At the r2SCAN+rVV10 level, Ba₅CdC₁₂O₁₂N₁₂ (space group R-3) shows a cell volume V (hexagonal axes) of 1605 Å³, a number of atoms in the cell of 126 and a volume per atom of 12.74 Å³.